First-principles data

ZrTiAgCu (space group P4mm)
functional: BEEF-vdW
unit cell volume: 70.69 Å³
number of atoms in the cell: 4

orthorhombic Ce₂GdMn₆Si₆ (space group Fmmm, #69)
functional: SevenNet-0 (machine-learned potential)
volume of the conventional unit cell: 963.9 Å³
number of formula units Z: 4

B20 MnSi
functional: MACE-MPA-0 (machine-learned potential)
cell volume V: 94.12 Å³
number of formula units Z: 4

spinel CdGa₂O₄
functional: LDA
unit-cell volume: 632.0 Å³
number of formula units Z: 8

rhombohedral CsSrF₃ (space group R3̄c, #167)
functional: PBE
cell volume V (hexagonal axes): 667.4 Å³
number of formula units Z: 6

tetragonal Sr₃MgAg₂ (space group P4/mmm, #123)
functional: PBEsol
unit cell volume (Z = 1): 183.2 Å³

hexagonal Zr₃Nb₂BeGe₃ (space group P6₃/mcm, #193)
functional: r²SCAN
unit cell volume (Z = 2): 308.7 Å³

hexagonal HfN (space group P6₃/mmc, #194)
functional: AM05
cell volume: 45.52 Å³
number of atoms in the cell: 4
volume per atom: 11.38 Å³

NiSi (space group F-43m)
functional: PBEsol
unit cell volume: 131.5 Å³
number of formula units Z: 4

CuSi (space group P63/mmc)
functional: SevenNet-0 (machine-learned potential)
unit-cell volume (4 atoms): 68.23 Å³

C15 ZrW₂
functional: r²SCAN
cell volume V: 444.5 Å³
number of formula units Z: 8

tetragonal NbAu₄ (space group I4/mmm, #139)
functional: HSE06
unit cell volume: 174.5 Å³
number of formula units Z: 2
volume per atom: 17.45 Å³

triclinic Ba₂GeSiP₄ (space group P1, #1)
functional: r²SCAN
unit cell volume: 205.0 Å³
number of formula units Z: 1
volume per atom: 25.62 Å³

Sr2AlNbO6 (space group Fm-3m)
functional: PBEsol
cell volume V (40 atoms): 468.9 Å³

Ti4Nb3 (space group I4/mmm)
functional: r²SCAN
cell volume V: 245.0 Å³
number of formula units Z: 2
volume per atom: 17.50 Å³

monoclinic BaSrTiS₄ (space group P2₁/m, #11)
functional: r2SCAN+SOC
conventional cell volume: 383.5 Å³
number of formula units Z: 2

rhombohedral SrPbTe₂ (space group R3̄m, #166)
functional: r²SCAN
volume of the conventional unit cell (hexagonal axes): 438.9 Å³
number of formula units Z: 3
volume per atom: 36.58 Å³

Au2Na (space group Fd-3m)
functional: PBEsol
unit cell volume: 474.1 Å³
number of formula units Z: 8

tetragonal BaSrCuO₂Se (space group I4/mmm, #139)
functional: vdW-DF3-opt1
conventional cell volume (24 atoms): 449.0 Å³

Sn3GeSe4 (space group Cm)
functional: rev-vdW-DF2
volume of the unit cell (16 atoms): 434.0 Å³

tetragonal HfSnO₄ (space group P4/mmm, #123)
functional: PET-OMat-S (machine-learned potential)
volume of the unit cell: 66.83 Å³
number of atoms in the cell: 6

cubic Ca₂AuCu (space group Fm3̄m, #225)
functional: PBEsol
volume of the conventional unit cell (Z = 4): 353.2 Å³

orthorhombic SrP₆ (space group Fddd, #70)
functional: r²SCAN
cell volume: 1181 Å³
number of formula units Z: 8
volume per atom: 21.08 Å³

tetragonal CaMg₃Nb₅ (space group P4mm, #99)
functional: r²SCAN
volume of the conventional unit cell: 1572 Å³
number of formula units Z: 8

Ba3Zn2As4 (space group C2/m)
functional: r2SCAN+rVV10
volume of the conventional unit cell: 497.5 Å³
number of formula units Z: 2

BaPtAgSn2 (space group P4/nmm)
functional: r²SCAN
cell volume V (Z = 2): 253.5 Å³

triclinic Sr₄VMo₂O₁₂ (space group P1̄, #2)
functional: PBE+U
volume of the conventional unit cell: 245.9 Å³
number of formula units Z: 1
volume per atom: 12.94 Å³

cubic BaFeO₃
functional: HSE06
unit cell volume: 61.17 Å³
number of formula units Z: 1

orthorhombic KNaO (space group Cmmm, #65)
functional: MACE-MPA-0 (machine-learned potential)
unit-cell volume: 258.4 Å³
number of formula units Z: 4

trigonal Ba₃SSe₂ (space group P3̄m1, #164)
functional: HSE06
unit-cell volume (6 atoms): 211.6 Å³
volume per atom: 35.27 Å³

ScMoN3 (space group Ama2)
functional: MACE-MPA-0 (machine-learned potential)
unit cell volume: 266.4 Å³
number of formula units Z: 4
volume per atom: 13.32 Å³

orthorhombic Ca₂IrCuN₂ (space group Pmmm, #47)
functional: MACE-MPA-0 (machine-learned potential)
volume of the unit cell: 96.73 Å³
number of atoms in the cell: 6